Ba2SrSb2 [P-3m1] was studied in r²SCAN, where its cell volume V (Z = 1) equals 215.3 Å³.

SrCaAl [P4/nmm] was studied in HSE06, where its cell volume (Z = 2) equals 217.7 Å³.

Within r²SCAN, Y4Ag2InAl [#166] is found to have a cell volume (hexagonal axes) of 594.5 Å³ and a number of atoms in the cell of 24.

Within r²SCANh, Ba3NiTa2O9 [#164] is found to have a volume of the unit cell of 202.3 Å³, a number of atoms in the cell of 15 and a volume per atom of 13.49 Å³.

MgYAu2 [#123] was studied in HSE06, where its volume of the conventional unit cell (4 atoms) equals 82.43 Å³ and its volume per atom equals 20.61 Å³.

rock-salt LiBr [Fm-3m] was studied in r²SCAN+D4, where its unit cell volume (8 atoms) equals 162.2 Å³.

Within rev-vdW-DF2, PbI4 [I-42m] is found to have a conventional cell volume of 449.5 Å³, a number of formula units Z of 2 and a volume per atom of 44.95 Å³.

RbNa2TaSe4 [#121] was studied in N12, where its cell volume (Z = 2) equals 507.5 Å³.

Within rev-vdW-DF2, TiPt4SSe9 [P3m1] is found to have a unit-cell volume of 313.7 Å³ and a number of formula units Z of 1.

Within SevenNet-l3i5 (machine-learned potential), La3Si2C2 [#139] is found to have a unit cell volume (Z = 2) of 297.0 Å³ and a volume per atom of 21.21 Å³.

Within GGA-PBE, rutile HfO2 [#136] is found to have a conventional cell volume (Z = 2) of 75.17 Å³.

Within PET-OMAD-S (machine-learned potential), NbMo [#35] is found to have a unit cell volume (12 atoms) of 196.2 Å³.

Li5Ni2O2F5 [#139] was studied in PBE+U, where its unit cell volume equals 245.6 Å³, its number of formula units Z equals 2 and its volume per atom equals 8.770 Å³.

TlHgRhF6 [#149] was studied in r²SCAN, where its volume of the unit cell equals 165.4 Å³ and its number of formula units Z equals 1.

Cs2Y2NpS6 [C2/m] was studied in r²SCAN+rVV10, where its cell volume (22 atoms) equals 682.7 Å³.

SrBi2Mn2O8 [#148] was studied in PBE+U, where its conventional cell volume (hexagonal axes, 39 atoms) equals 693.4 Å³.

Within GGA-PBE, SiSn [#8] is found to have a unit cell volume of 548.8 Å³ and a number of formula units Z of 10.

K2CuBi [#63] was studied in r²SCAN, where its conventional cell volume equals 545.3 Å³, its number of formula units Z equals 4 and its volume per atom equals 34.08 Å³.

Within r²SCAN, Sc2Mg2Cu2AuZn [#115] is found to have a volume of the conventional unit cell of 135.8 Å³ and a number of formula units Z of 1.

Within vdW-DF-cx, tetragonal NdVO4 is found to have a volume of the unit cell (24 atoms) of 346.3 Å³.

Tl2TeS4 [#12] was studied in r²SCAN+D4, where its unit cell volume (Z = 2) equals 376.9 Å³.

Within HSE06, gurimite (Ba3V2O8) is found to have a conventional cell volume (hexagonal axes) of 620.7 Å³ and a number of formula units Z of 3.

MnAs [Fm-3m] was studied in HSE06, where its unit cell volume (Z = 4) equals 148.0 Å³.

Ge3HfO8 [C2/m] was studied in r²SCAN, where its volume of the conventional unit cell (Z = 2) equals 242.2 Å³ and its volume per atom equals 10.09 Å³.